{"compound": "Tl2PbMnBr6", "space_group": "R-3", "method": "r²SCAN+U+rVV10", "m_e* (∥ ab) [m0]": 0.78, "electron effective mass m_e* along the c direction [m0]": 0.64}
{"compound": "Cs3Ac3PaS8", "space_group": "R-3m, No. 166", "method": "r²SCAN+rVV10", "m_e* (∥ ab) [m0]": 0.85, "electron effective mass m_e* along the c direction [m0]": 0.93}